ThAsI (R-3m, No. 166) by r2SCAN+D4 → total magnetic moment per atom 0.00 μB/atom